First-principles data

[PBEsol] Tm2Zn17 (R-3m, #166): minimum eigenvalue of the electron-phonon resistivity tensor ρe-ph at 300 K = 16.18 uOhm cm, resistivity anisotropy ρ_max/ρ_min = 1.15, ρph(77 K) from Ziman's resistivity formula = 3.29 uOhm cm, phonon-limited temperature coefficient of resistivity α (300 K) = 0.351 % per K, electron momentum relaxation time at 300 K (Drude model) = 14.1 fs, DFT-PBEsol intraband plasma frequency = 4.42 eV